Computed values

beta-La | r2SCAN meta-GGA | mean Bader charge (La) 0.00 e
CdBePH (P3m1) | DFT (PBEsol) | volume 13 Å³/atom
NbVSSe3 (P3m1) | PBEsol+DMFT | largest lasting moment of a d shell in the paramagnet 0.625 μB | largest instantaneous moment of a d shell 1.952 μB | mass enhancement of the quasiparticles 1.432
ZrFeGe2 (P4/nmm) | r2SCAN meta-GGA | magnetic moment 0.0 μB/atom
film of RuAl (110) on MgAl2O4 (001) | r2SCAN+rVV10 (remark: this method failed a lab check: a work of adhesion's change between two substrates) | work of separation 0.88 J/m² | work of adhesion (at most twice the metal's surface energy) 0.88 J/m² | contact angle 132 degrees
gamma-CuTi-type TiAg | r2SCAN meta-GGA | unscreened plasma energy of free electrons 3.74 eV | least unscreened plasma energy over polarisations 3.04 eV | lowest plasmon 11.26 eV | plasmonic quality −ε1/ε2 at 633 nm 0.26 | sunlight absorbed by an opaque piece 41 % | daylight through a 10 nm film 20 %
La2MgTiO6 (P21/c) | PBE0 | computed least direct gap 5.77 eV
Li4MnTiO6 (C2) | r2SCAN+U | mean Bader charge (Li) 0.90 e | mean Bader charge (Mn) 1.97 e | mean Bader charge (Ti) 2.35 e | mean Bader charge (O) -1.32 e
Sr2ZnZrS5 (Cmc21) | r2SCAN meta-GGA | electronic permittivity 6.00 | ionic permittivity 19.2 | refractive index 2.45 | birefringence 0.238 | reflectance below the gap 0.176 | electronic polarisability 30.8 Å³ per formula unit
Sc4RhInGa2 (R-3m) | r2SCAN meta-GGA | mean Bader charge (Sc) 1.46 e | mean Bader charge (Rh) -2.06 e | mean Bader charge (In) -1.23 e | mean Bader charge (Ga) -1.27 e
MnBrCl2 (C2/m) | r2SCAN+U+rVV10 | hole mass (along a) 3.7 m_e | hole mass (along b) 10 m_e | hole mass (normal to the ab plane) 12 m_e
BaBi2O6 (Fddd), (010) surface plane, 4.0 Å thick | r2SCAN meta-GGA | surface energy 0.7 J/m2